First-principles data

r²SCAN+rVV10 run on In3Te2Se2 (space group R-3m), random alloy finished: formation energy from the elements = -0.52 eV per atom
r²SCAN+rVV10 run on Ga2Te3 (gallium sesquitelluride) (space group I41md, #109) finished: formation energy from the elements = -0.35 eV per atom; vs experiment: Ga2Te3 (α, F-43m): formation enthalpy -239 kJ/mol